Calculated properties

Compound	Space group	Theory	CIE 1976 lightness	CIELAB a*	CIELAB b*	CIE 1976 a,b chroma
Hg₂TeI	Ima2, #46	r²SCAN+rVV10	63	2	-4	4